Computed values

A (0001)-oriented surface of LaSn3 (lanthanum tristannide) (space group R-3m, #166) was studied in DFT (LDA), where its workfunction equals 3.94 eV. Mg2BaH6 (space group P4/mmm, #123) was studied in r2SCAN shifted to the HSE06 gap, where its RI at 589 nm (polarization ⊥ c) equals 1.92 and its c-axis refractive index at 589 nm equals 1.88. Within DFT-r2SCAN, CaSO4 (calcium sulfate) (space group P6422, #181) is found to have a Pugh ratio (K/G) of 1.77, a longitudinal wave speed c_L of 6.74 km/s, a speed of sound (transverse waves) of 3.83 km/s, a Debye sound velocity v_D of 4.25 km/s, a Θ_D of 517 K and a κ_L,min of 1.3 W/m·K. When CaSO4 (anhydrite, Cmcm) is measured, the longitudinal speed of sound is 5640 m/s, or 5.64 km/s and the transverse speed of sound is 3.4 km/s. Within DFT-r2SCAN, TaGaBa2O6 (space group R-3m, #166) is found to have a calculated minimum direct band gap with spin-orbit coupling of 4.21 eV. Within r2SCAN+DMFT at 600 K, RuTiBiO6 (space group P312, #149) is found to have a magnetic-ion contribution to the states at the poorer edge of the DMFT gap (0 if there is no gap or a wide band sets it) of 45 %. Ca3Si4 (space group P63/m) was studied in DFT-r2SCAN, where its splitting of the top two valence bands equals 0.05 eV. Within DFT-r2SCAN, the (10-14) surface of LiDy2NbO6 (space group R3) is found to have an E_surf of 1.02 J/m2. Ba2VSe4 (space group P21/m) (at 600 K) was studied in r2SCAN+rVV10, where its third-order force as a percentage of the second-order force for classical thermal displacements equals 29, its percentage of the inverse lifetime of heat-carrying phonons due to four-phonon collisions equals 16 and its coherence contribution to lattice thermal conductivity in percent equals 25. Within DFT-r2SCAN, ThPd7Ca8F48 (space group R-3, #148) is found to have a ΔH_f of -2.75 eV atom⁻¹. SrSc3B4O12 (space group R32, #155) was studied in DFT-r2SCAN, where its net magnetization equals 0.05 μB/atom. L12 AlZr3 was studied in DFT-r2SCAN, where its interband contribution to ε_2 at 0.5 eV equals 73, its interband contribution to ε_2 at 0.75 eV equals 63, its interband contribution to ε_2 at 1 eV equals 50, its interband contribution to ε_2 at 1.25 eV equals 38, its interband contribution to ε_2 at 1.5 eV equals 33 and its interband contribution to ε_2 at 2 eV equals 21. amorphous Ge0.21As0.09Se0.7 was studied in r2SCAN with HSE06's shift (remark: a learned potential made the glass), where its refractive index (1550 nm) equals 2.456. Within r2SCAN+rVV10, C16H32O4 (space group P-1, #2) is found to have a calculated E_g^dir of 5.31 eV. Ca4InGe3 (space group Pmm2) was studied in DFT-r2SCAN, where its bare Drude plasma energy equals 2.49 eV, its smallest principal Drude plasma energy ħω_p equals 0.73 eV, its energy of the lowest plasmon mode equals 12.85 eV, its solar absorptivity of the opaque material equals 58 %, its luminous transmittance of a 10 nm thick film equals 30 % and its hyperbolic bandwidth equals 0.53 eV. Within r2SCAN+U shifted to the HSE06 gap, Ra3MnTa2O9 (space group P-3m1) is found to have a zero-frequency electronic refractive index of 2.08, an optical dielectric constant of 4.31, a refractive index at a wavelength of 589 nm of 2.12, an optical birefringence (λ → ∞) of 0.017, a Δn(589 nm) of 0.018 and an Abbe number (ν_d) of 35. The 119Sn Mössbauer spectrum of Ca4IrSn (space group C2/c) was studied in DFT-r2SCAN, where its tin isomer shift referenced to SnO2 or CaSnO3 equals 1.92 mm/s, its ΔE_Q(Sn) equals -1.19 mm/s, its V_zz at the Sn nucleus equals 14.4 ×10²¹ V/m² and its η_Q(Sn) equals 0.03. Within PET-OMat-S (machine-learned potential), MnPt4Ni3 (space group I4/mmm) is found to have a G_Hill of 80.41 GPa, a VRH-averaged elastic modulus E of 204.4 GPa, a c11 of 231.3 GPa, a c12 of 108.2 GPa, a c13 of 116.7 GPa and a c33 of 197.4 GPa. Within DFT-r2SCAN, Ir5Ti (space group Cmmm, #65) is found to have a 3d-projected local density of states at the Fermi level per eV per titanium atom of 0.47 and a 5d-projected local density of states at the Fermi level per eV per iridium atom of 0.78. Within DFT-r2SCAN, MgSeO3·2H2O (space group P21/c, #14) (temperature: 300 K) is found to have a phonon thermal conductivity along b of 2.5 W/m·K. Within DFT-HSE06, Ta2SrRb2O7 (space group I4/mmm, #139) is found to have a calculated bandgap of 3.61 eV. RhK2Br2Cl4 (space group I4/mmm, #139) was studied in r2SCAN+rVV10, where its Cl 3p orbital occupancy per atom equals 5.5 and its normalized first moment of the occupied Cl 3p projected density of states about E_F equals -2.09 eV. Within r2SCAN+rVV10, InSbSe (space group Cm, #8) (temperature: 600 K) is found to have a median group velocity v_g of the heat carriers in the most thermally resistive direction of 1.1 km/s and a median lifetime of phonons carrying heat along the worst-conducting direction of 19 ps. Within r2SCAN and HSE06, Gd2Ti2O7 (space group Cmc21) (remark: signs depend on the cell's orientation) is found to have a d15 coefficient of -10.7 pC/N, a d24 coefficient of 57.2 pC/N, a d31 coefficient of 15.5 pC/N, a d32 coefficient of 2.6 pC/N and a d33 coefficient of -31.9 pC/N. Within Boltzmann equation in r2SCAN+U, Li2VF6 (space group P42/mnm) is found to have a κ_C/(κ_P + κ_C) at T = 300 K (r2SCAN+U phonon BTE) of 19.50 % and an average phonon linewidth-to-frequency ratio at 300 K from the Boltzmann transport equation with r2SCAN+U of 6.50 %.